AuCoSr2C (space group P4/mmm) by r2SCAN => conventional cell volume 108.0 Å³, number of formula units Z 1
Cu3AsSe4 (space group P-43m) by PET-OMat-S (machine-learned potential) => conventional cell volume 176.9 Å³, number of atoms in the cell 8
Ni2Sc2Te (space group P-6m2) by PET-OMat-S (machine-learned potential) => conventional cell volume 97.74 Å³, number of atoms in the cell 5
Tl2SeSO4F2 (space group Pm) by SevenNet-0 (machine-learned potential) => conventional cell volume 218.0 Å³, number of atoms in the cell 10, volume per atom 21.80 Å³